Computed values

With r²SCAN, we obtain for monoclinic intermetallic Mg3Rh2Al7 (space group C2/c, monoclinic) an electrons per atom (filled shells, Rh 4d) of 8.7, a band centre from the Fermi level (filled shells, Rh 4d) of -3.33 eV, an electrons per atom (filled shells, Al 3p) of 2.4 and a band centre from the Fermi level (filled shells, Al 3p) of -3.45 eV.

Calculations on tetragonal intermetallic Au2Pd (space group I4/mmm, tetragonal) with MACE-MPA-0 (machine-learned potential) yield a formation energy of -0.06 eV per atom.

Calculations on monoclinic intermetallic RhPt3Sn4 (space group P2/m, monoclinic) with r²SCAN yield a field gradient Vzz (Rh) of -8.21 ×10²¹ V/m² and a field gradient's asymmetry (Rh) of 0.13.

With r2SCAN+rVV10, we obtain for Tl3La2ScTe6 (space group C2/m) a mean Bader basin volume (Tl) of 32.5 Å³, a mean Bader basin volume (La) of 23.6 Å³, a mean Bader basin volume (Sc) of 12.5 Å³ and a mean Bader basin volume (Te) of 44.3 Å³.

Calculations on trigonal titanium manganese chromium oxide TiMnCrO6 (space group P312, trigonal) with HSE (remark: not the ground state) yield a net magnetic moment of 0.56 μB per atom.

With r²SCAN, we obtain for tetragonal intermetallic PtCuAu (space group I4mm, tetragonal) a states at Fermi level with spin-orbit coupling of 0.42 per eV per atom.

Calculations on a Sb contact on Ge(110) with r2SCAN with HSE06 band edges yield an electron barrier of 0.509 eV and a hole barrier of 0.144 eV.

With r²SCAN, we obtain for Y3Rh7Pd2 (space group R-3m) a plasma frequency of 3.46 eV, a rms Fermi velocity of 3.27 ×10⁵ m/s, a resistivity times mean free path of 14.5 ×10⁻¹⁶ Ω m², a lowest plasma frequency of 2.73 eV, a highest plasma frequency of 3.78 eV and a resistivity times mean free path along best axis of 13.0 ×10⁻¹⁶ Ω m².

With r²SCAN, we obtain for monoclinic calcium scandium fluoride CaScF5 (space group C2/c, monoclinic) an elastic constant (C46) of -9.4 GPa.

With r²SCAN, we obtain for monoclinic lithium silver bismuth selenide Li2AgBi3Se6 (space group C2/m, monoclinic) a calculated least direct gap of 1.27 eV and a calculated band gap with spin-orbit coupling of 0.36 eV.

Calculations on Ba2PdAu3Zn4 (space group P-4m2) with HSEsol yield a density of states within about 0.4 eV of the Fermi level of 0.392 states/eV per atom.

Calculations on H(i) in orthorhombic zinc tin oxide ZnSn2O5 (space group Cmcm, orthorhombic) with HSE yield a transition level above valence band (+1/0) of 2.72 eV and a transition level below conduction band (+1/0) of 0.02 eV.

With r²SCAN, we obtain for orthorhombic intermetallic Pt2Sn (space group Pnma, orthorhombic) a nearest neighbours (Pt–Sn) of 2.67 Å.

With r2SCAN+rVV10, we obtain for BaCuS3 (space group P21) an interband ε2 (3 eV) of 2.5 and an interband ε2 (5 eV) of 4.9.

Calculations on NiWO4(010) on top of MnTiO3(0001) with r2SCAN+rVV10 yield a work of separation of 0.99 J/m², a shortest distance across of 2.02 Å and an interface dipole of 0.71 eV.

With r2SCAN and r2SCAN+rVV10, we obtain for monoclinic tantalum sulfide TaS4 (space group C2/c, monoclinic) a highest polar longitudinal frequency of 525 cm-1.